Computed values

Ba3GeMgN4 [Pnna] was studied in DFT-r2SCAN, where its average on-site force constant of Ba equals 88 N/m, its average on-site force constant of Mg equals 174 N/m, its average on-site force constant of Ge equals 358 N/m and its average on-site force constant of N equals 154 N/m.

Within r2SCAN+rVV10, Ba2Cu2STe2 [C2/m] is found to have an average on-site force constant of Ba of 67 N/m, an average on-site force constant of Cu of 37 N/m, an average on-site force constant of Te of 83 N/m and an average on-site force constant of S of 98 N/m.

Within r2SCAN+rVV10, GeNiSe3 [C2/m] is found to have an average on-site force constant of Ni of 167 N/m, an average on-site force constant of Ge of 214 N/m and an average on-site force constant of Se of 142 N/m.

Within DFT-r2SCAN, AgGeF5 [C2/c] is found to have an average on-site force constant of Ag of 49 N/m, an average on-site force constant of Ge of 582 N/m and an average on-site force constant of F of 159 N/m.

Sr2Bi2O2Te3 [C2/m] was studied in r2SCAN+rVV10, where its average on-site force constant of Sr equals 85 N/m, its average on-site force constant of Bi equals 133 N/m, its average on-site force constant of O equals 131 N/m and its average on-site force constant of Te equals 62 N/m.

Br9Cs3In2 [P63/mmc] was studied in r2SCAN+rVV10, where its average on-site force constant of Cs equals 19 N/m, its average on-site force constant of In equals 141 N/m and its average on-site force constant of Br equals 56 N/m.

Within DFT-r2SCAN, platinum digermanide [Pnnm] is found to have an average on-site force constant of Pt of 166 N/m and an average on-site force constant of Ge of 139 N/m.

NiSeS [P213] was studied in DFT-r2SCAN, where its average on-site force constant of Ni equals 99 N/m, its average on-site force constant of Se equals 158 N/m and its average on-site force constant of S equals 150 N/m.